Simulation summary

formula	symmetry	system	method	result
Mg2Si	Fm-3m	+2% uniaxial strain along [111]	PBEsol	lowest Γ-point phonon frequency excluding acoustic modes (imaginary reported as negative) 250.4 cm⁻¹
In4BiSb3	I4mm	under 1 GPa	MACE-MPA-0 (machine-learned potential)	lowest Γ-point phonon frequency excluding acoustic modes (imaginary reported as negative) 32.84 cm⁻¹
Ti4Bi2Sb5As	Amm2	+2.4% biaxial strain in the (010) plane, other dimensions held	PET-OMat-S (machine-learned potential)	lowest Γ-point phonon frequency excluding acoustic modes (imaginary reported as negative) 56.37 cm⁻¹
K3ZnF6	P-1	(001)-plane biaxial strain: +3%, cell clamped out of plane	PET-MAD-S 1.6 (machine-learned potential)	lowest Γ-point phonon frequency excluding acoustic modes (imaginary reported as negative) 25.44 cm⁻¹
Si2CN4	Aea2	-	r2SCAN	lowest Γ-point phonon frequency excluding acoustic modes (imaginary reported as negative) 98.92 cm⁻¹; orientationally averaged electronic relative permittivity εr,∞ 3.342; mean long-wavelength refractive index 1.828
ZrAu4	I4/m	in the unit cell of TiAu4	PET-OMat-S (machine-learned potential)	lowest Γ-point phonon frequency excluding acoustic modes (imaginary reported as negative) 86.30 cm⁻¹
damiaoite (PtIn2)	-	under biaxial strain of +1.2% in the (111) plane	LDA	lowest Γ-point phonon frequency excluding acoustic modes (imaginary reported as negative) 144.8 cm⁻¹
TlPbTeCl	R3m	-	PET-OMAD-S (machine-learned potential)	lowest Γ-point phonon frequency excluding acoustic modes (imaginary reported as negative) 41.05 cm⁻¹
SrScS2	R-3m	-	HSE12s	lowest Γ-point phonon frequency excluding acoustic modes (imaginary reported as negative) 147.4 cm⁻¹
SrCaOTe	P6_3mc	-	PBEsol	lowest Γ-point phonon frequency excluding acoustic modes (imaginary reported as negative) 45.37 cm⁻¹; orientationally averaged electronic relative permittivity εr,∞ 4.906; mean long-wavelength refractive index 2.215
SnGeS4	Cmmm	-	HSEsol	lowest Γ-point phonon frequency excluding acoustic modes (imaginary reported as negative) -92.17 cm⁻¹
Sr3PbSe4	P4/mmm	under biaxial strain of +1% in the (001) plane	r2SCAN	lowest Γ-point phonon frequency excluding acoustic modes (imaginary reported as negative) -30.26 cm⁻¹; orientationally averaged electronic relative permittivity εr,∞ 6.701; mean long-wavelength refractive index 2.589
BaCdCu2P2	P-3m1	in the unit cell of BaMgCu2P2	PBEsol	lowest Γ-point phonon frequency excluding acoustic modes (imaginary reported as negative) 90.05 cm⁻¹
IrRhZnSi	F-43m	-	HSE06	lowest Γ-point phonon frequency excluding acoustic modes (imaginary reported as negative) 167.0 cm⁻¹
AgInSn2	P4/mmm	-	PET-OMat-S (machine-learned potential)	lowest Γ-point phonon frequency excluding acoustic modes (imaginary reported as negative) 42.22 cm⁻¹